Calculated properties

- CaZnOSe in P6₃mc: r2SCAN (remark: signs depend on the cell's orientation) linear electrooptic coefficient r33 (electronic only) 1.38 pm/V, linear electrooptic coefficient r51 (electronic only) 0.39 pm/V, linear electrooptic coefficient r13 (electronic only) 0.32 pm/V
- Ag3NbTe4 in P-43m: r2SCAN and r2SCAN+rVV10 (remark: signs depend on the cell's orientation) linear electrooptic coefficient r41 (electronic only) 0.84 pm/V
- ordered AlSb₀.₁₂₅As₀.₈₇₅ in F4̄3m: r2SCAN (remark: signs depend on the cell's orientation) linear electrooptic coefficient r41 (electronic only) 1.66 pm/V
- ZnBeSe₂ in Pmc2₁: r2SCAN (remark: signs depend on the cell's orientation) linear electrooptic coefficient r33 (electronic only) -1.52 pm/V, linear electrooptic coefficient r23 (electronic only) 0.65 pm/V, linear electrooptic coefficient r42 (electronic only) 0.64 pm/V, linear electrooptic coefficient r51 (electronic only) 0.47 pm/V, linear electrooptic coefficient r13 (electronic only) 0.49 pm/V
- CaGeS₂ in Pmc2₁: r2SCAN (remark: signs depend on the cell's orientation) linear electrooptic coefficient r33 (electronic only) 1.03 pm/V, linear electrooptic coefficient r51 (electronic only) 2.59 pm/V, linear electrooptic coefficient r23 (electronic only) 0.67 pm/V, linear electrooptic coefficient r42 (electronic only) 0.82 pm/V, linear electrooptic coefficient r13 (electronic only) 1.60 pm/V
- Cu₂GaAlS₄ in I4̄2m: r2SCAN (remark: signs depend on the cell's orientation) linear electrooptic coefficient r41 (electronic only) -0.11 pm/V, linear electrooptic coefficient r63 (electronic only) -0.12 pm/V
- HfO₂ in Pca2₁: r2SCAN (remark: signs depend on the cell's orientation) linear electrooptic coefficient r13 (electronic only) 0.80 pm/V, linear electrooptic coefficient r33 (electronic only) -1.26 pm/V, linear electrooptic coefficient r23 (electronic only) 0.43 pm/V, linear electrooptic coefficient r51 (electronic only) 0.80 pm/V, linear electrooptic coefficient r42 (electronic only) 0.45 pm/V
- AgAlSnTe₄ in I4̄: r2SCAN and r2SCAN+rVV10 (remark: signs depend on the cell's orientation) linear electrooptic coefficient r41 (electronic only) -6.44 pm/V, linear electrooptic coefficient r63 (electronic only) -6.61 pm/V, linear electrooptic coefficient r51 (electronic only) 1.59 pm/V, linear electrooptic coefficient r13 (electronic only) 1.63 pm/V
- LaTiTaO6 in C2: r2SCAN (remark: signs depend on the cell's orientation) linear electrooptic coefficient r43 (electronic only) -0.32 pm/V, linear electrooptic coefficient r12 (electronic only) -0.10 pm/V, linear electrooptic coefficient r32 (electronic only) -0.32 pm/V, linear electrooptic coefficient r52 (electronic only) 0.12 pm/V, linear electrooptic coefficient r41 (electronic only) 0.13 pm/V, linear electrooptic coefficient r22 (electronic only) 0.21 pm/V
- LiNbWO₆ in P4̄2₁m: r2SCAN (remark: signs depend on the cell's orientation) linear electrooptic coefficient r41 (electronic only) -0.35 pm/V, linear electrooptic coefficient r63 (electronic only) -0.28 pm/V
- Al3AsTe3 in Cm: r2SCAN and r2SCAN+rVV10 (remark: signs depend on the cell's orientation) linear electrooptic coefficient r42 (electronic only) 2.82 pm/V, linear electrooptic coefficient r23 (electronic only) 2.88 pm/V, linear electrooptic coefficient r31 (electronic only) 1.90 pm/V, linear electrooptic coefficient r53 (electronic only) 1.88 pm/V, linear electrooptic coefficient r21 (electronic only) 1.35 pm/V, linear electrooptic coefficient r62 (electronic only) 1.31 pm/V
- BiZnO₃ in R3: r2SCAN (remark: signs depend on the cell's orientation) linear electrooptic coefficient r51 (electronic only) 2.42 pm/V, linear electrooptic coefficient r41 (electronic only) 0.00 pm/V, linear electrooptic coefficient r11 (electronic only) -1.16 pm/V, linear electrooptic coefficient r33 (electronic only) 0.99 pm/V, linear electrooptic coefficient r22 (electronic only) -1.27 pm/V, linear electrooptic coefficient r13 (electronic only) 2.13 pm/V
- CuBSeS in Cc: r2SCAN (remark: signs depend on the cell's orientation) linear electrooptic coefficient r51 (electronic only) 0.63 pm/V, linear electrooptic coefficient r42 (electronic only) -0.59 pm/V, linear electrooptic coefficient r11 (electronic only) -0.08 pm/V, linear electrooptic coefficient r23 (electronic only) -0.57 pm/V, linear electrooptic coefficient r13 (electronic only) 0.60 pm/V, linear electrooptic coefficient r62 (electronic only) 0.21 pm/V
- LaZrF₇ in P2₁: r2SCAN (remark: signs depend on the cell's orientation) linear electrooptic coefficient r22 (electronic only) 0.10 pm/V, linear electrooptic coefficient r32 (electronic only) -0.01 pm/V, linear electrooptic coefficient r52 (electronic only) -0.04 pm/V, linear electrooptic coefficient r43 (electronic only) -0.01 pm/V, linear electrooptic coefficient r61 (electronic only) -0.04 pm/V, linear electrooptic coefficient r63 (electronic only) -0.04 pm/V
- La2Be2GeO7 in P-421m: r2SCAN (remark: signs depend on the cell's orientation) linear electrooptic coefficient r41 (electronic only) -0.13 pm/V, linear electrooptic coefficient r63 (electronic only) -0.13 pm/V
- Zn₂SnSiN₄ in I4̄: r2SCAN (remark: signs depend on the cell's orientation) linear electrooptic coefficient r51 (electronic only) 0.61 pm/V, linear electrooptic coefficient r13 (electronic only) 0.61 pm/V, linear electrooptic coefficient r41 (electronic only) 0.40 pm/V, linear electrooptic coefficient r63 (electronic only) 0.40 pm/V